Computed values

Within r2SCAN, PdPt2Cu (P4/mmm, tetragonal) is found to have a net magnetic moment μ of 0.12 μB/atom.

Within HSE06, CaGaAs (Cmcm, orthorhombic) is found to have a calculated E_g of 0.00 eV.